Calculated properties

## CuGaS<sub>4</sub>Zn<sub>2</sub> [I-42m, No. 121]
r2SCAN results
single-crystal elastic constant C11: 112 GPa
single-crystal elastic constant C12: 66.5 GPa
single-crystal elastic constant C13: 67.3 GPa
single-crystal elastic constant C33: 114 GPa
single-crystal elastic constant C44: 51.7 GPa
single-crystal elastic constant C66: 52.4 GPa

## Ag<sub>2</sub>Ga(11-20) [P-62m, No. 189], top layer 2 Ga (out of 3 Ga), then Ag
r2SCAN results
E<sub>vac</sub> − E<sub>F</sub>: 4.55 eV